Simulation summary

GdTlK2I6 [R3, #146] by r²SCAN+rVV10 → maximum longitudinal piezoelectric stress coefficient 0.08 C m⁻², hydrostatic piezoelectric coefficient d_h 4.5 pC/N, lowest eigenvalue of the piezoelectric strain tensor d_3jk (field along polar axis 3) 0.5 pC/N, maximum e31,f 0.10 C m⁻²